First-principles data

DFT (PBEsol) predicts that TaMo (Cmmm, #65) has a maximum-to-minimum directional resistivity ratio of 1.12, a phonon-limited resistivity along the most conductive direction at room temperature of 5.27 μΩ-cm and a 300 K nanowire resistivity for a square cross section 8 nm on a side of 11.7 μΩ-cm.
DFT (PBEsol) gives germanium arsenide (I4mm, #107) a maximum-to-minimum directional resistivity ratio of 7.16, a phonon-limited resistivity along the most conductive direction at room temperature of 6.20 μΩ-cm, a 300 K nanowire resistivity for a square cross section 8 nm on a side of 17.0 μΩ-cm, a Drude relaxation time at room temperature of 8.7 fs, a plasma frequency (PBEsol) of 8.05 eV and a resistivity due to phonon scattering at 77 K, calculated with Ziman's formula of 1.40 μΩ-cm.
DFT (PBEsol) predicts that La$_2$Cu$_2$Br (P-6m2, #187) has a maximum-to-minimum directional resistivity ratio of 4.13, a phonon-limited resistivity along the most conductive direction at room temperature of 67.97 μΩ-cm and a 300 K nanowire resistivity for a square cross section 8 nm on a side of 80.4 μΩ-cm.